formula; space group; case; method; remark; result
orthorhombic BaB5O7F3; Cmc21; calculated at 300 K; r2SCAN; -; "lattice thermal conductivity 1.1 W/(m K); isotopically pure lattice thermal conductivity 1.2 W/(m K); lattice thermal conductivity in 100 nm grains 1.1 W/(m K); lattice thermal diffusivity 0.58 mm²/s; isochoric heat capacity 1.95 MJ/(m³ K); heat capacity weighted anharmonic linewidth percent of frequency 5.5"
AuAlTe; C2/m; at 300 K; r2SCAN+rVV10; "metallic, and in good metals electrons carry most of the heat; the lattice part leaves out scattering by electrons, so may be too high"; "lattice thermal conductivity (a) 5.5 W/(m K); lattice thermal conductivity (b) 6.3 W/(m K); lattice thermal conductivity (c) 2.7 W/(m K)"